First-principles data

Q: What does r²SCAN give for Hf₃Fe₂Co in P4/mmm, No. 123?
A: The energy above hull is 46 meV/atom, the cohesive energy is 5.74 eV/atom, the states at Fermi level is 0.44 per eV per atom, the unenhanced Sommerfeld coefficient is 6.24 mJ/(mol K²), the density is 12.53 g/cm³ and the formation energy with spin-orbit coupling is -0.231 eV/atom.

Task: estimate the r²SCAN result for La3Ni4Ge2 in C2/m.
Answer: energy above hull 64 meV/atom, cohesive energy 4.78 eV/atom, states at Fermi level 0.77 per eV per atom, unenhanced Sommerfeld coefficient 16.20 mJ/(mol K²) and density 7.16 g/cm³

Q: What does r²SCAN give for Ba₂Pd₅Sn₃ in Ibam, No. 72?
A: The energy above hull is 39 meV/atom, the cohesive energy is 4.12 eV/atom, the states at Fermi level is 0.49 per eV per atom, the unenhanced Sommerfeld coefficient is 11.6 mJ/(mol K²), the density is 8.21 g/cm³ and the formation energy with spin-orbit coupling is -0.677 eV/atom.

Q: What does r²SCAN give for Zr5BiAs2 in I4/mcm?
A: The energy above hull is 0.0 meV/atom, the cohesive energy is 5.50 eV/atom, the states at Fermi level is 0.49 per eV per atom, the unenhanced Sommerfeld coefficient is 9.28 mJ/(mol K²), the density is 8.12 g/cm³ and the formation energy with spin-orbit coupling is -0.926 eV/atom.